1. InTi3S6 (P-3m1, #164): r2SCAN+rVV10 field gradient Vzz (In) 11.3 ×10²¹ V/m², field gradient's asymmetry (In) 0.00, quadrupole coupling size (In) 210 MHz, highest NQR line (In) 35.0 MHz
2. Zr2PtCu (Amm2, #38): r2SCAN field gradient Vzz (Cu) 3.74 ×10²¹ V/m², field gradient's asymmetry (Cu) 0.33, quadrupole coupling size (Cu) 19.9 MHz, highest NQR line (Cu) 10.1 MHz
3. KSn2(PO4)3 (R-3c, #167): r2SCAN field gradient Vzz (P) -0.57 ×10²¹ V/m², field gradient's asymmetry (P) 0.90
4. Bi2TeSI2 (Pm, #6): r2SCAN+rVV10 field gradient Vzz (Te) -8.90 ×10²¹ V/m², field gradient's asymmetry (Te) 0.87, field gradient Vzz (S) -4.05 ×10²¹ V/m², field gradient's asymmetry (S) 0.57, quadrupole coupling size (S) 6.79 MHz, highest NQR line (S) 3.58 MHz